Computed values

Crystal	Space group	Functional	Result
orthorhombic Cu$_2$CdSiS$_4$	Pmn2$_1$	r2SCAN	mean net atomic charge of Cu from Bader analysis 0.54 e; mean net atomic charge of Cd from Bader analysis 0.96 e; mean net atomic charge of Si from Bader analysis 2.63 e; mean net atomic charge of S from Bader analysis -1.17 e
orthorhombic Ti$_5$Sb$_3$	Pnma	r2SCAN	mean net atomic charge of Ti from Bader analysis 0.99 e; mean net atomic charge of Sb from Bader analysis -1.64 e
Tm3Fe2Ge3	Cmcm	r2SCAN	mean net atomic charge of Tm from Bader analysis 1.50 e; mean net atomic charge of Fe from Bader analysis -0.25 e; mean net atomic charge of Ge from Bader analysis -1.33 e
Sr3CaZn2	P4mm	r2SCAN	mean net atomic charge of Sr from Bader analysis 1.00 e; mean net atomic charge of Ca from Bader analysis 0.95 e; mean net atomic charge of Zn from Bader analysis -1.98 e
tetragonal Y$_3$Ga$_2$	I4/mcm	r2SCAN	mean net atomic charge of Y from Bader analysis 1.45 e; mean net atomic charge of Ga from Bader analysis -2.18 e
monoclinic K$_5$AmO$_6$	C2/m	r2SCAN	mean net atomic charge of K from Bader analysis 0.83 e; mean net atomic charge of Am from Bader analysis 2.54 e; mean net atomic charge of O from Bader analysis -1.11 e
rhombohedral La$_2$Mg$_{15}$Zn$_2$	R-3m	r2SCAN	mean net atomic charge of La from Bader analysis 1.15 e; mean net atomic charge of Mg from Bader analysis 0.91 e; mean net atomic charge of Zn from Bader analysis -1.37 e
tetragonal Mn$_2$Pd$_6$B	P4/mmm	r2SCAN	mean net atomic charge of Mn from Bader analysis 0.96 e; mean net atomic charge of Pd from Bader analysis -0.37 e; mean net atomic charge of B from Bader analysis 0.27 e
cubic Ba$_2$Ru$_3$O$_9$	I23	r2SCAN	mean net atomic charge of Ba from Bader analysis 1.65 e; mean net atomic charge of Ru from Bader analysis 2.02 e; mean net atomic charge of O from Bader analysis -1.04 e
monoclinic Ti$_4$VSe$_8$	C2/m	r2SCAN	mean net atomic charge of Ti from Bader analysis 1.66 e; mean net atomic charge of V from Bader analysis 1.28 e; mean net atomic charge of Se from Bader analysis -0.99 e
monoclinic Zr$_3$Pt$_2$Ga$_4$	C2/m	r2SCAN	mean net atomic charge of Zr from Bader analysis 1.43 e; mean net atomic charge of Pt from Bader analysis -1.72 e; mean net atomic charge of Ga from Bader analysis -0.21 e
Ni5Rh4Ir	C2/m	r2SCAN	mean net atomic charge of Ni from Bader analysis 0.19 e; mean net atomic charge of Rh from Bader analysis -0.16 e; mean net atomic charge of Ir from Bader analysis -0.31 e
Rb₂RhCl₆	Fm-3m	r²SCAN+rVV10	mean net atomic charge of Rb from Bader analysis 0.87 e; mean net atomic charge of Rh from Bader analysis 1.15 e; mean net atomic charge of Cl from Bader analysis -0.48 e
orthorhombic Na$_2$IrH$_5$	Pnma	r2SCAN	mean net atomic charge of Na from Bader analysis 0.86 e; mean net atomic charge of Ir from Bader analysis 0.09 e; mean net atomic charge of H from Bader analysis -0.36 e
rhombohedral ScAu$_6$Zn$_8$	R-3	r2SCAN	mean net atomic charge of Sc from Bader analysis 1.66 e; mean net atomic charge of Au from Bader analysis -0.94 e; mean net atomic charge of Zn from Bader analysis 0.50 e
cubic Cr$_3$Ni$_2$N	P4$_1$32	r2SCAN	mean net atomic charge of Cr from Bader analysis 0.91 e; mean net atomic charge of Ni from Bader analysis -0.57 e; mean net atomic charge of N from Bader analysis -1.60 e
YMoFe	R-3m	r2SCAN	mean net atomic charge of Y from Bader analysis 1.45 e; mean net atomic charge of Mo from Bader analysis -0.77 e; mean net atomic charge of Fe from Bader analysis -0.69 e
RbNaCeBr6	P-31c	r²SCAN+rVV10	mean net atomic charge of Rb from Bader analysis 0.86 e; mean net atomic charge of Na from Bader analysis 0.88 e; mean net atomic charge of Ce from Bader analysis 2.07 e; mean net atomic charge of Br from Bader analysis -0.63 e
triclinic Gd$_7$CoI$_{12}$	P1	r²SCAN+rVV10	mean net atomic charge of Gd from Bader analysis 1.54 e; mean net atomic charge of Co from Bader analysis -2.45 e; mean net atomic charge of I from Bader analysis -0.69 e
orthorhombic CoPt	Cmcm	r2SCAN	mean net atomic charge of Co from Bader analysis 0.51 e; mean net atomic charge of Pt from Bader analysis -0.51 e
orthorhombic Ba$_3$Zn	Pnma	r2SCAN	mean net atomic charge of Ba from Bader analysis 0.63 e; mean net atomic charge of Zn from Bader analysis -1.73 e
triclinic C$_{16}$H$_{14}$N$_2$O$_3$	P-1	r²SCAN+rVV10	mean net atomic charge of C from Bader analysis 0.30 e; mean net atomic charge of H from Bader analysis 0.09 e; mean net atomic charge of O from Bader analysis -1.18 e; mean net atomic charge of N from Bader analysis -1.26 e
monoclinic TlY(CO$_3$)$_2$	C2/c	r2SCAN	mean net atomic charge of Tl from Bader analysis 0.85 e; mean net atomic charge of Y from Bader analysis 2.36 e; mean net atomic charge of C from Bader analysis 2.36 e; mean net atomic charge of O from Bader analysis -1.32 e
monoclinic La$_3$Pt$_4$Ga$_2$	C2/m	r2SCAN	mean net atomic charge of La from Bader analysis 1.59 e; mean net atomic charge of Pt from Bader analysis -1.34 e; mean net atomic charge of Ga from Bader analysis 0.30 e